Within HISS, ScIn5Al6O18 in Cm is found to have a HISS-predicted energy gap of 5.69 eV.